Calculated properties

Q: What does r²SCAN give for the (110) surface of Sc3Zn3O (Fd-3m) (ending in half a plane of Zn over 2 Sc and, on the other side, ending in half a plane of Zn over Sc2Zn3O)?
A: The γ$_{avg}$ is 1.62 J/m^2 and the mean direction-averaged surface stress (tensile positive) is 1.4 N/m.

Q: What does r²SCAN give for cubic HfTiMoPt intermetallic (F$\bar{4}$3m)?
A: The Bader partial charge averaged over Hf sites is 1.49 e, the Bader partial charge averaged over Ti sites is 1.39 e, the Bader partial charge averaged over Mo sites is -0.73 e and the Bader partial charge averaged over Pt sites is -2.15 e.

Task: estimate the r2SCAN+SOC result for tetragonal Ti$_{2}$NbRh$_{3}$ intermetallic (P4/mmm).
Answer: density of states within about 0.2 eV of the Fermi energy 0.959 states/eV per atom

Task: estimate the r2SCAN+rVV10 result for a hexagonal Hf$_{5}$Si$_{3}$(10$\bar{1}$0)/orthorhombic PdS$_{2}$(001) junction (remark: this method failed a lab check: work of separation).
Answer: work of separation per unit area 3.01 J/m^2

Q: What does r²SCAN give for Ce6Am4O19 (Cm)?
A: The theoretical full band gap of the gapped spin channel is 2.42 eV.

Q: What does r²SCAN give for the (10$\bar{1}$1) surface plane of trigonal sodium lutetium fluoride (NaLuF$_{4}$) (P3)?
A: The specific surface energy is 0.79 J/m^2.

Q: What does r2SCAN+U+rVV10 give for Tl2SrVCl6 (R-3)?
A: The number of electrons in occupied 6s states per Tl atom is 2.0, the occupied Tl 6s band center relative to the valence band maximum is -4.54 eV, the number of electrons in occupied 6p states per Tl atom is 0.7, the number of electrons in occupied 3d states per V atom is 3.6, the occupied V 3d band center relative to the valence band maximum is -0.89 eV and the number of electrons in occupied 3p states per Cl atom is 5.6.

Q: What does r2SCAN+rVV10 give for orthorhombic Br6 Na1 O2 Os2 (Immm)?
A: The density of states at the Fermi level with spin-orbit coupling is 0.52 per eV per atom.